{"compound": "Ti8Pt7Al15", "space_group": "Imm2", "method": "r2SCAN meta-GGA", "states at Fermi level with spin-orbit coupling [per eV per atom]": 0.14, "cohesive energy with spin-orbit coupling [eV/atom]": 5.11}
{"compound": "Al1 N1", "space_group": "F-43m", "system": "vanadium dopant on an aluminum site", "method": "r²SCAN with HSE06 band edges", "zero phonon line (electron capture at charge +2) [eV]": 2.60, "relaxation energy (electron capture at charge +2) [eV]": 0.74, "mean phonon energy (electron capture at charge +2) [meV]": 99, "lower bound on the Huang Rhys factor (electron capture at charge +2)": 7.5, "emission peak if radiative (electron capture at charge +2) [eV]": 1.86}
{"compound": "Cd1 Cs1 Er1 Te3", "space_group": "Cmcm", "system": "magnesium dopant on an erbium site", "method": "r²SCAN+rVV10 with HSE06 band edges", "remark": "further charges may be stable", "zero phonon line (electron capture at charge 0) [eV]": 1.83, "relaxation energy (electron capture at charge 0) [eV]": 0.79, "mean phonon energy (electron capture at charge 0) [meV]": 14, "lower bound on the Huang Rhys factor (electron capture at charge 0)": 58.6, "classical barrier to nonradiative capture (electron capture at charge 0) [eV]": 0.34, "emission peak if radiative (electron capture at charge 0) [eV]": 1.04}
{"compound": "Fe2CuGe2", "space_group": "Pmma", "system": "(001) surface, ending in 2 Cu over Fe and, on the other side, ending in Fe over Ge", "method": "r2SCAN meta-GGA", "mean surface energy [J/m²]": 1.62, "mean tensile surface stress averaged over directions [N/m]": 0.0}